We ran r2SCAN+rVV10 on La3AlSe6 [Cmc21] and found that its mean La Bader volume is 22.2 Å³, its mean Al Bader volume is 6.5 Å³ and its mean Se Bader volume is 36.4 Å³.

When orthorhombic zinc vanadium oxide (Zn<sub>3</sub>V<sub>2</sub>O<sub>8</sub>) [Cmce, No. 64] is calculated with r2SCAN, the mean net atomic charge of Zn from Bader analysis is 1.43 e, the mean net atomic charge of V from Bader analysis is 2.27 e and the mean net atomic charge of O from Bader analysis is -1.10 e.

We ran r2SCAN on hexagonal molybdenum nitride (MoN) [P6<sub>3</sub>/mmc, No. 194] (-2.4% equibiaxial strain in (11-20)) and found that its DOS within ~0.2 eV of E<sub>F</sub> is 0.357 states/eV per atom, its elastic strain energy is 29.07 meV/atom and its mean in-plane stress (negative in compression) is -19.88 GPa.

When amorphous Ti53Nb37La10 oxide is calculated with r2SCAN+rVV10 (remark: a learned potential made the glass; this method failed its lab check; its conductivities tend to be low), the Allen–Feldman thermal conductivity κ<sub>AF</sub> at 300 K is 0.904 W m-1 K-1 and the thermal diffusivity at 300 K is 0.378 mm²/s.

We ran HSE06 on K3BiSe4 [C2/m] (on the lattice of Ag3BiSe4) and found that its wavenumber of the lowest-lying optical phonon at the Brillouin zone centre (negative if imaginary) is -63.77 1/cm.

We ran revTPSS on the (11-20) surface of rhombohedral ordered MgSe<sub>0.5</sub>Te<sub>0.5</sub> [R3m, No. 160] (film thickness 19.7 Å) and found that its computed E<sub>gap</sub> is 2.4 eV.

When tetragonal calcium chromium carbide (CaCrC) [P4/nmm, No. 129] is calculated with r2SCAN+rVV10, the cell volume per atom is 16 A^3/atom.

We ran HSEsol on tetragonal silver aluminum telluride (AgAlTe<sub>2</sub>) [I-42d, No. 122] and found that its formation enthalpy is -0.5 eV per atom.

When tetragonal PdNiSn<sub>4</sub> intermetallic [P4/mmm, No. 123] (external pressure of 6 GPa) is calculated with PET-OMat-S (machine-learned potential), the wavenumber of the lowest-lying optical phonon at the Brillouin zone centre (negative if imaginary) is 69.18 1/cm.

When monoclinic scandium ruthenium silicide (Sc<sub>2</sub>Ru<sub>3</sub>Si<sub>4</sub>) [C2/c, No. 15] is calculated with r2SCAN, the incompressibility is 182 GPa.

We ran r2SCAN on hexagonal ordered Cu<sub>5</sub>Al<sub>0.5</sub>In<sub>0.5</sub> [P-62m, No. 189] and found that its DOS within ~0.4 eV of E<sub>F</sub> is 0.270 states/eV per atom.

When Mn5Al2 [R-3m] is calculated with r2SCAN (remark: doubtful), the wavenumber of the lowest-lying optical phonon at the Brillouin zone centre (negative if imaginary) is 143.8 1/cm.

When YCrO3 [C2/c] is calculated with r2SCAN+U, the hole effective mass at 11° from [10−1] is 3.1 m_0, the m<sub>h</sub>* along b is 5.6 m_0 and the hole effective mass at 12° from [101] is 5.7 m_0.

We ran r2SCAN on N<sub>O</sub>-N<sub>O</sub> in anatase TiO<sub>2</sub> [I4<sub>1</sub>/amd, No. 141] (remark: N_O–N_O(+6) may not be converged; a level of N_O–N_O may be missing) and found that its transition level ε(4+/6+) measured from the VBM is 0.40 eV.

When tetragonal AuAg<sub>4</sub> intermetallic [I4/m, No. 87] is calculated with r2SCAN, the lattice constant a is 6.478 Å, the c is 4.129 Å, the crystal density is 12.05 g cm⁻³, the mean nearest-neighbor separation is 2.893 Å, the shortest Ag nearest-neighbour distance is 2.893 Å and the distance from Ag to its farthest first-shell neighbor is 2.910 Å.

We ran r2SCAN on Ag2GeSiS4 [Pmn21] and found that its hull distance is 40 meV/atom, its atomization energy per atom is 3.66 eV per atom and its crystal density is 4.24 g cm⁻³.

We ran r2SCAN+rVV10 on trigonal ordered Cs<sub>0.5</sub>Rb<sub>1.5</sub>WS<sub>4</sub> [P-3m1, No. 164] and found that its ab-plane hole mass is 1.5 m_0 and its c-axis hole effective mass is 17 m_0.

We ran r2SCAN on hexagonal yttrium fluoride (YF<sub>3</sub>) [P6<sub>3</sub>/m, No. 176] (T/K = 300) and found that its phonon thermal conductivity is 7.3 W m-1 K-1, its monoisotopic lattice thermal conductivity is 7.3 W m-1 K-1, its κ<sub>lat</sub> (grain size 100 nm) is 5.2 W m-1 K-1, its thermal diffusivity of the lattice is 2.8 mm²/s, its volumetric specific heat at constant volume is 2.64 MJ/(m³ K) and its heat-capacity-weighted anharmonic phonon linewidth as a percentage of frequency is 2.0.

We ran GFN1-xTB (tight binding) on WNb2S6 [P-6m2] (at 0.5 GPa) (remark: doubtful: it relaxed to a cell whose proportions differ from the given one's by over 8%) and found that its computed E<sub>gap</sub> is 0.0 eV.

When rhombohedral ZnInAsSe [R3m, No. 160] is calculated with r2SCAN+rVV10 shifted to the HSE06 gap, the long-wavelength limit of the optical refractive index n<sub>∞</sub> is 2.90, the ε<sub>∞</sub> is 8.42, the refractive index at a wavelength of 589 nm is 3.17, the long-wavelength Δn is 0.054, the Δn at 589 nm is 0.007 and the absorption threshold for vertical transitions at α = 1 μm⁻¹ is 1.10 eV.

When monoclinic silver zinc nickel oxide (Ag<sub>2</sub>ZnNiO<sub>4</sub>) [C2/c, No. 15] is calculated with HSE06, the computed direct gap E<sub>g</sub>^dir is 1.75 eV.

We ran HSE06 on Ca2SnS2O2 [Pbam] (remark: doubtful: the cell and its end members may not have kept one structure) and found that its alloy formation enthalpy from the Pbam parent compounds Ca<sub>2</sub>SnO<sub>4</sub> and Ca<sub>2</sub>SnS<sub>4</sub> is 209.6 meV/atom.

We ran r2SCAN on orthorhombic CrMnCoGa intermetallic [Imm2, No. 44] and found that its computed E<sub>gap</sub> is 0.0 eV.

We ran r2SCAN on the (100) surface of Rb2ZnH4 [Pnma] (ending in Rb over H, from the bulk band edges) and found that its CBM depth below vacuum is -0.7 eV.